- Pt3Sc2Zr3 (space group Cmcm): r2SCAN magnetic moment 0.00 μB/formula unit
- AgAs2Cs2O7 (space group Imm2): r2SCAN magnetic moment 0.00 μB/formula unit
- AlNdPt (space group Pnma): r2SCAN (remark: 4f moments left out) magnetic moment 0.00 μB/formula unit
- K2SiTe3 (space group C2/m): r2SCAN magnetic moment 0.00 μB/formula unit
- DyO4Pa (space group I41/amd): r2SCAN (remark: 4f moments left out) magnetic moment 0.00 μB/formula unit
- Mo5N7VZr (space group R3m): r2SCAN+rVV10 (remark: doubtful; another spin order may be lower) magnetic moment 0.87 μB/formula unit
- Li2Sn5Zn (space group I-42d): r2SCAN magnetic moment 0.00 μB/formula unit
- F6FeLiNa2 (space group P-3m1): PBE (remark: another spin order may be lower) magnetic moment 5.0 μB/formula unit
- LaMg4Th (space group F-43m): r2SCAN magnetic moment 0.00 μB/formula unit
- BiCoTi (space group F-43m): PBEsol magnetic moment 0.00 μB/formula unit
- RuFeP2 (space group P21/m): r2SCAN-L magnetic moment 0.38 μB/formula unit
- FeNi4Pt3 (space group I4/mmm): PBEsol (remark: another spin order may be lower) magnetic moment 6.69 μB/formula unit
- PtBr2 (platinum(II) bromide) (space group P21/c): r2SCAN+D4 magnetic moment 0.00 μB/formula unit
- Be2ScSi4Ti3 (space group Cm): PBEsol magnetic moment 0.00 μB/formula unit
- BiClO2Pb (space group Cmcm): HSE06+D3 magnetic moment 0.00 μB/formula unit
- Co2CsF9Rb2 (space group P63/mmc): PBE+U (remark: another spin order may be lower) magnetic moment 8.01 μB/formula unit
- B6As (boron subarsenide) (space group Cmce): r2SCAN+rVV10 magnetic moment 0.00 μB/formula unit
- CsGdSe2 (space group R-3m): PBEsol+U (remark: other calculations of this phase find no net moment) magnetic moment 7.0 μB/formula unit
- Ni2PdPt3 (space group P4/mmm): r2SCAN magnetic moment 3.4 μB/formula unit
- Ba2TiO4 (barium orthotitanate) (space group Ama2): r2SCAN magnetic moment 0.00 μB/formula unit
- AgBiCl6K2 (space group Fm-3m): r2SCAN+rVV10 magnetic moment 0.00 μB/formula unit
- La2NiO4 (space group I4/mmm): r2SCAN magnetic moment 0.00 μB/formula unit
- AgF (silver fluoride) (space group C2/c): r2SCAN magnetic moment 0.00 μB/formula unit
- Fe5Pt4Ni (space group P4/mmm): r2SCAN (remark: another spin order may be lower) magnetic moment 17.75 μB/formula unit
- MgZr2Cu (space group P4/mmm): r2SCAN magnetic moment 0.00 μB/formula unit
- EuHg2 (space group P6/mmm): r2SCAN magnetic moment 0.00 μB/formula unit
- K4Ge2SiTe6 (space group P1): PBEsol magnetic moment 0.00 μB/formula unit
- HLaSe (space group P-6m2): r2SCAN magnetic moment 0.00 μB/formula unit
- F5Fe2 (space group C2/c): r2SCAN+U+rVV10 magnetic moment 0.00 μB/formula unit
- Ca5CrSe6 (space group C2/m): r2SCAN (remark: another spin order may be lower) magnetic moment 4.00 μB/formula unit
- BiCa5Ga2 (space group I4/mcm): r2SCAN magnetic moment 1.87 μB/formula unit
- KVO3 (potassium metavanadate) (space group Pma2): r2SCAN magnetic moment 0.00 μB/formula unit